DFT results

- Pt₆MgAl intermetallic [Fm-3m]: HISS near-Fermi-level density of states (DOS, window half-width ≈ 0.4 eV) 0.483 states/eV per atom, Voigt–Reuss–Hill shear modulus 101.1 GPa, E_Hill 265.5 GPa, maximum zone-centre phonon frequency ω_max of the modelled cell 290.9 cm-1, mixing enthalpy with respect to I4/mcm Pt₃Al and I4/mcm Pt₃Mg -10.12 meV per atom, isotropic Poisson ratio (VRH) 0.314
- Ta2Co [I4/mcm]: DFT (PBEsol) near-Fermi-level density of states (DOS, window half-width ≈ 0.4 eV) 0.913 states/eV per atom